Mn2Si (space group Pnma)
functional: r2SCAN
field gradient Vzz (Si): 3.18 ×10²¹ V/m²
field gradient's asymmetry (Si): 0.02

Pd3Sn2Ge (space group P2_1/m)
functional: r2SCAN
field gradient Vzz (Ge): -6.11 ×10²¹ V/m²
field gradient's asymmetry (Ge): 0.20
quadrupole coupling size (Ge): 29.0 MHz
highest NQR line (Ge): 4.81 MHz

MgAu5Zn (space group P4/mmm)
functional: r2SCAN
field gradient Vzz (Mg): -0.01 ×10²¹ V/m²
field gradient Vzz (Zn): 0.59 ×10²¹ V/m²
field gradient's asymmetry (Zn): 0.00
quadrupole coupling size (Zn): 1.74 MHz
highest NQR line (Zn): 0.523 MHz

La2MgRh3Ga4 (space group P-4m2)
functional: r2SCAN
field gradient Vzz (La): 5.10 ×10²¹ V/m²
field gradient's asymmetry (La): 0.01
quadrupole coupling size (La): 25.4 MHz
highest NQR line (La): 5.45 MHz
field gradient Vzz (Mg): 0.20 ×10²¹ V/m²
field gradient's asymmetry (Mg): 0.00

Na2CoSi4O10 (space group P-1)
functional: r2SCAN+U
field gradient Vzz (Co): -7.21 ×10²¹ V/m²
field gradient's asymmetry (Co): 0.93
quadrupole coupling size (Co): 73.2 MHz
highest NQR line (Co): 14.2 MHz

K2ZnGeF6 (space group R-3)
functional: r2SCAN
field gradient Vzz (K): 0.56 ×10²¹ V/m²
field gradient's asymmetry (K): 0.00
quadrupole coupling size (K): 0.812 MHz
highest NQR line (K): 0.406 MHz
field gradient Vzz (Zn): 0.26 ×10²¹ V/m²
field gradient's asymmetry (Zn): 0.00

Cs5LiFe2F12 (space group R-3m)
functional: r2SCAN+U
field gradient Vzz (Li): 0.083 ×10²¹ V/m²
field gradient's asymmetry (Li): 0.00
quadrupole coupling size (Li): 0.081 MHz
highest NQR line (Li): 0.040 MHz
field gradient Vzz (Fe): -0.31 ×10²¹ V/m²
field gradient's asymmetry (Fe): 0.00

La4YMg3 (space group P4/mmm)
functional: r2SCAN
field gradient Vzz (Y): 3.61 ×10²¹ V/m²
field gradient's asymmetry (Y): 0.00

HfZrAuC (space group R3m)
functional: r2SCAN
field gradient Vzz (Hf): 5.71 ×10²¹ V/m²
field gradient's asymmetry (Hf): 0.00
quadrupole coupling size (Hf): 465 MHz
highest NQR line (Hf): 99.7 MHz
field gradient's asymmetry (Zr): 0.00